We ran SevenNet-0+D3(BJ) (machine-learned potential) on NbTa3O10 in Pm, monoclinic (remark: doubtful: it relaxed to a cell whose proportions differ from the given one's by over 8%) and found that its cell volume V (14 atoms) is 234.1 Å³.
When PtRh3Nb2 in Cmmm, orthorhombic is calculated with r²SCAN, the volume of the unit cell (12 atoms) is 181.8 Å³.
When Al5Mo in P6322, hexagonal is calculated with PBE, the unit-cell volume (12 atoms) is 185.9 Å³.
We ran r²SCAN on Fe8Ge2B3 in Pmmn, orthorhombic and found that its volume of the conventional unit cell (26 atoms) is 269.9 Å³ and its volume per atom is 10.38 Å³.
We ran r²SCAN+rVV10 on RuLaSi in P4/nmm, tetragonal and found that its unit cell volume (6 atoms) is 127.5 Å³.
When ordered inverse spinel magnesium orthotitanate is calculated with rigid-ion Morse (force field), the unit cell volume (28 atoms) is 307.5 Å³.
When cubic perovskite cesium tin fluoride is calculated with LDA, the volume of the conventional unit cell is 98.68 Å³ and the number of atoms in the cell is 5.
We ran rSCAN on HgCdS2 in P-4m2, tetragonal and found that its unit-cell volume is 102.9 Å³, its number of atoms in the cell is 4 and its volume per atom is 25.73 Å³.